{"compound": "Rb2SeS2", "space_group": "Cmc21", "method": "r2SCAN+rVV10 shifted to the HSE06 gap", "calculated E_onset − E_g [eV]": 0.08, "energy at which direct absorption first reaches 10 per micrometre [eV]": 3.06, "589 nm absorption coefficient due to k-conserving transitions [per μm]": 0.57, "ideal PCE at 0.5 μm absorber thickness (direct transitions only) [%]": 18.4}
{"compound": "SnI4", "space_group": "P-43m, No. 215", "method": "r2SCAN+D3(BJ)", "minimum optical phonon frequency ω_min at the Γ point (imaginary modes negative) [cm^-1]": 39.92}
{"compound": "TaV3O6", "space_group": "R3, No. 146", "method": "r2SCAN+U", "density [g/cm³]": 6.59, "decomposition energy (negative if stable) [meV atom⁻¹]": -15}
{"compound": "CuTcF7", "space_group": "C2/c", "method": "r2SCAN+U", "zz component of the Cu electric-field-gradient tensor in its principal axis system [×10²¹ V/m²]": -20.0, "copper electric field gradient (EFG) asymmetry parameter": 0.89, "Cu quadrupolar coupling constant C_Q (absolute value) [MHz]": 106, "highest Cu NQR frequency [MHz]": 59.7, "zz component of the Tc electric-field-gradient tensor in its principal axis system [×10²¹ V/m²]": 10.0, "technetium electric field gradient (EFG) asymmetry parameter": 0.84}
{"compound": "(100) trirutile CoTa2O6 surface", "system": "outermost layer 3 O, subsurface CoTa2", "method": "r2SCAN+U", "site-projected magnetic moment of the outermost Co atoms [μB]": 2.54}
{"compound": "Y2IrGa", "space_group": "P2_1/m, No. 11", "method": "DFT-r2SCAN", "partial DOS of Y 4d states at E_F per eV and Y atom": 0.78, "partial DOS of Ir 5d states at E_F per eV and Ir atom": 0.42, "partial DOS of Ga 4s states at E_F per eV and Ga atom": 0.053, "partial DOS of Ga 4p states at E_F per eV and Ga atom": 0.92}
{"compound": "double perovskite Ca2CoTeO6", "method": "r2SCAN+U and HSE06", "largest ω_LO among the polar modes [cm^-1]": 738}
{"compound": "Cu2SiSe3", "space_group": "Cc, No. 9", "method": "r2SCAN+rVV10", "maximum directional lattice thermal conductivity at 300 K from the Boltzmann transport equation with r2SCAN [W/m·K]": 4.19}